First-principles data

- Li$_{3}$B$_{7}$O$_{12}$ (P$\bar{1}$): r2SCAN distance to the next valence band 0.07 eV
- Pr$_{5}$C$_{2}$Br$_{8}$ (P$\bar{1}$): r²SCAN+rVV10 distance to the next valence band 0.06 eV
- NaMgAuTe$_{2}$ (P2/c): r²SCAN+rVV10 distance to the next valence band 0.69 eV
- LiSrIrH$_{6}$ (F$\bar{4}$3m): r2SCAN distance to the next valence band 0.00 eV
- Mg$_{5}$(CO$_{3}$)$_{4}$(OH)$_{2}$·4H$_{2}$O (P2$_{1}$/c): r²SCAN+rVV10 distance to the next valence band 0.00 eV
- Ba$_{4}$Pt$_{3}$O$_{9}$ (P1): r2SCAN distance to the next valence band 0.02 eV
- Sb$_{2}$TeSe$_{2}$ (Pnma): r²SCAN+rVV10 distance to the next valence band 0.02 eV
- MgSc2HfS6 (R3): r2SCAN distance to the next valence band 0.01 eV
- C8H9NO5S (P-1): r²SCAN+rVV10 distance to the next valence band 0.02 eV
- Rb$_{2}$Mg$_{5}$As$_{4}$ (Cmcm): r²SCAN+rVV10 distance to the next valence band 0.00 eV
- Rb$_{2}$Ag$_{2}$HgCl$_{6}$ (R$\bar{3}$m): r²SCAN+rVV10 distance to the next valence band 0.00 eV
- BiCuTe2 (Pnma): r²SCAN+rVV10 distance to the next valence band 0.00 eV
- Rb2ThSi3O9 (P63/m): r2SCAN distance to the next valence band 0.00 eV
- C4H16B2N2 (P-1): r²SCAN+rVV10 distance to the next valence band 1.12 eV
- K$_{3}$NaP$_{2}$O$_{7}$ (C222$_{1}$): r2SCAN distance to the next valence band 0.00 eV
- AgPbSeF (P4/nmm): r2SCAN distance to the next valence band 0.52 eV
- YScH$_{2}$Cl$_{4}$ (P$\bar{6}$m2): r²SCAN+rVV10 distance to the next valence band 0.55 eV
- Sr$_{2}$PtO$_{4}$ (Pbam): r2SCAN distance to the next valence band 0.28 eV
- AgScTe$_{2}$ (P$\bar{3}$m1): r²SCAN+rVV10 distance to the next valence band 0.00 eV
- C$_{10}$H$_{18}$O$_{6}$Zn (P2$_{1}$/c): r²SCAN+rVV10 distance to the next valence band 0.00 eV
- Ba3HfTa4O15 (Pc): r2SCAN distance to the next valence band 0.00 eV
- Ca$_{4}$AsSe$_{2}$Cl (I4/mmm): r²SCAN+rVV10 distance to the next valence band 0.00 eV
- C3H10NO3P (P21): r²SCAN+rVV10 distance to the next valence band 0.00 eV
- C$_{15}$H$_{14}$O$_{3}$ (Pc): r²SCAN+rVV10 distance to the next valence band 0.00 eV